Hg2In3Li3S7Se (space group P1) | HISS | unit cell volume (Z = 1) 377.4 Å³
Mg3NiO4 (space group Pm-3m) | r2SCAN+U | unit cell volume (8 atoms) 74.16 Å³ | volume per atom 9.270 Å³
BaSrZr2O6 (space group Pmm2) | rigid-ion Morse (force field) (remark: doubtful) | unit cell volume (10 atoms) 145.8 Å³
AlN2Ta4Zn (space group P-6m2) | r2SCAN+D3(BJ)-ATM+SOC | unit cell volume (8 atoms) 108.9 Å³
GeNiSiTa (space group Pm) | DFT-PBE | unit cell volume 118.8 Å³ | number of atoms in the cell 8
Al2GeSSe3Sn (space group Cm) | LAK (remark: doubtful: it relaxed to a cell whose proportions differ from the given one's by over 8%) | unit cell volume 430.6 Å³ | number of formula units Z 2 | volume per atom 26.91 Å³
BHfSTi (space group P-3m1) | DFT-r2SCAN | unit cell volume 116.8 Å³ | number of formula units Z 2 | volume per atom 14.60 Å³
IrAl3 (space group Pm-3m) | DFT-PBEsol | unit cell volume (Z = 1) 56.84 Å³
Co3MgMn6O16 (space group P3m1) | DFT-HSE06 (remark: not the ground state) | unit cell volume (26 atoms) 264.4 Å³
Ba3MnO5Pd (space group C2/c) | DFT-HSE06 | unit cell volume 674.8 Å³ | number of atoms in the cell 40
Hf4Ru5Y (space group P4/mmm) | DFT-r2SCAN | unit cell volume 173.8 Å³ | number of atoms in the cell 10
Cr2RuSb6 (space group Pnnm) | r2SCAN+rVV10 | unit cell volume (Z = 2) 399.8 Å³
KRbS3 (space group Cmc21) | DFT (LDA) | unit cell volume 513.0 Å³ | number of atoms in the cell 20
Rh2Si3Te3 (space group R-3) | r2SCAN+rVV10 | unit cell volume (hexagonal axes, Z = 12) 2049 Å³
HfMg4O8Ti (space group C2/m) | r2SCAN+rVV10 | unit cell volume (28 atoms) 311.5 Å³ | volume per atom 11.13 Å³
Si2Y (space group P6/mmm) | r2SCAN+rVV10 | unit cell volume (Z = 1) 56.85 Å³ | volume per atom 18.95 Å³